formula; space group; functional; remark; magnetic moment per formula unit [μB]
cubic TbRu4Au; F-43m; DFT-PBEsol; another spin order may be lower; 4.83
tetragonal TiVO4; I4_1md; r2SCAN+U; -; 1.00
tetragonal ScTi15O32; P-4m2; r2SCANh; the magnetic order is undecided; 1.00
MnFe2Si; Fm-3m; DFT (LDA); other calculations of this phase find no net moment; 2.99
tetragonal UCo2Ge2; I4/mmm; DFT-r2SCAN; -; 0.29
Ru6CoCu; Pm-3; DFT (LDA); "doubtful; another spin order may be lower"; 1.41
FeGeO3 clinopyroxene; C2/c; r2SCAN+U; -; 0.00
LaCoSi; P4/nmm; optB86b-vdW; -; 0.29
tetragonal CaIr2As2; I4/mmm; DFT-r2SCAN; -; 0.00
monoclinic ZnMo2O7; P2_1/c; DFT-r2SCAN; -; 0.00
tetragonal LaMn4Al8; I4/mmm; DFT-r2SCAN; -; 0.00
monoclinic MnHg2In4Sn2; P2/m; DFT-r2SCAN; -; 0.00
trigonal Ta3Fe8Al; P3m1; DFT-r2SCAN; -; 15.69
tetragonal ZrTa2Fe3; P4/mmm; DFT-PBEsol; -; 1.93
cubic Co3CuN; Pm-3m; DFT-PBEsol; -; 3.9
tetragonal Ti6IrCo; I4/mmm; DFT-PBEsol; another spin order may be lower; 0.60